First-principles data

According to r2SCAN+U, nickel(III) oxyhydroxide in P-3m1 has a total spin moment per formula unit of 1.0 μB.
At the r2SCAN+rVV10 level, CuAu-I GaAlAs₂ shows a total spin moment per formula unit of 0.00 μB.
At the DFT-LDA level, ZrVS₄ in P-3m1 (remark: another spin order may be lower) shows a net moment of 0.99 μB per formula unit.
At the rev-vdW-DF2 level, MgFeNi₂C in P4/mmm shows a total spin moment of 0.09 μB per formula unit.
According to HSE06+D3, AsTe₇S₁₆ in R-3m has a total spin moment per formula unit of 0.00 μB.
At the r2SCAN meta-GGA level, Fe₃Sn in Pm-3m shows a magnetic moment per formula unit of 7.90 μB.
According to HSE06+D3, CdZnTe2 in I-42d has a magnetic moment per formula unit of 0.00 μB.
At the r2SCAN meta-GGA level, Ti₄CrTe₂ in I4/mcm shows a magnetic moment of 0.00 μB/formula unit.
At the r2SCANh level, BaCu4Se3 in Cmcm shows a magnetic moment per formula unit of 0.00 μB.
According to r2SCAN+rVV10, YBiSnO₆ in Pna2₁ has a magnetic moment of 0.00 μB/formula unit.
At the GGA-PBEsol level, TiTaO₄ in Pmn2₁ shows a magnetic moment of 0.35 μB/formula unit.
At the SCAN level, Sr₂RuSnO₆ in P4/mmm (remark: not the ground state) shows a total spin moment of 2.02 μB per formula unit.